First-principles data

crystal  space group  functional  result
ScPdSi2  Cmcm, orthorhombic  r2SCAN  C44 59.9 GPa; C55 75.0 GPa; C66 56.7 GPa
Ni9In2Sb  P4/mmm, tetragonal  r2SCAN  C11 259 GPa; C12 136 GPa; C13 138 GPa; C33 259 GPa; C44 105 GPa; C66 104 GPa
Tl2OsBr4Cl2  C2/m, monoclinic  r2SCAN+rVV10  separation of the two highest valence bands in the VBM spin channel 0.39 eV
Mn4TiS8  R-3m, rhombohedral  r2SCAN  3d orbital population per Mn atom (occupied states) 5.2; mean energy of the filled manganese 3d states measured from the Fermi level -3.76 eV; 3d orbital population per Ti atom (occupied states) 2.6; mean energy of the filled titanium 3d states measured from the Fermi level -3.40 eV; 3p orbital population per S atom (occupied states) 4.7; mean energy of the filled sulfur 3p states measured from the Fermi level -3.69 eV